Simulation summary

We ran PBEsol on monoclinic P1 Pd8 Si2 (#12) and found that its cell volume V (Z = 2) is 309.0 Å³ and its volume per atom is 14.04 Å³. When orthorhombic Cu5 Si1 Zn1 (#63) is calculated with r2SCAN, the cell volume V is 345.5 Å³ and the number of atoms in the cell is 28. We ran PBE on cubic In4 P1 Sb3 (#215) and found that its cell volume V is 270.1 Å³, its number of atoms in the cell is 8 and its volume per atom is 33.76 Å³. We ran LDA on TiO2 (C2/m) and found that its cell volume V (18 atoms) is 203.6 Å³. We ran r2SCAN+U on trigonal Co1 F6 Ni1 (#163) and found that its cell volume V (16 atoms) is 169.6 Å³ and its volume per atom is 10.60 Å³. When monoclinic Na2 O6 Sb1 Ta1 (#14) is calculated with r2SCAN, the cell volume V (Z = 2) is 230.0 Å³. When tetragonal silica (SiO2) (#141) is calculated with PBE+D3(BJ), the cell volume V is 104.1 Å³ and the number of formula units Z is 4. We ran LDA on monoclinic Bi1 Cd3 I3 (#6) and found that its cell volume V (7 atoms) is 269.0 Å³. We ran rigid-ion Morse (force field) on tetragonal zirconium titanate (ZrTiO4) (#119) and found that its cell volume V (12 atoms) is 155.0 Å³. When cubic Co1 In1 Mn2 (#216) is calculated with PET-OMat-S (machine-learned potential), the cell volume V is 231.8 Å³ and the number of atoms in the cell is 16. We ran PET-MAD-S 1.6 (machine-learned potential) on vacancy-ordered double perovskite Rb2SeBr6 (Fm-3m) and found that its cell volume V (Z = 4) is 1206 Å³. When trigonal Ge1 Ta1 (#156) is calculated with r2SCAN (remark: doubtful: it relaxed to a cell whose proportions differ from the given one's by over 8%), the cell volume V (Z = 4) is 142.4 Å³.